Formula, Symmetry, Functional, Rms displacement along one axis at 0 K (Sr) [Å], Rms displacement along one axis at 0 K (In) [Å], Rms displacement along one axis at 0 K (Al) [Å], Rms displacement along one axis at 0 K (O) [Å]
strontium indium aluminum oxide Sr2InAlO5, "Cmc2_1, orthorhombic", r2SCAN, 0.040, 0.034, 0.045, 0.056